Calculations on Rb2ZnMn2Se4 (space group Ibam) with r2SCAN yield a volume of the unit cell (Z = 4) of 991.1 Å³. Calculations on Sn2Pb2S3Te (space group Pmmm) with optB86b-vdW yield a volume of the unit cell of 218.4 Å³ and a number of formula units Z of 1. With r2SCAN, we obtain for TiHfCN (space group P4/mmm) a volume of the unit cell (4 atoms) of 43.83 Å³. With r2SCAN, we obtain for MnNiGa (space group I4mm) a volume of the unit cell of 78.30 Å³, a number of formula units Z of 2 and a volume per atom of 13.05 Å³.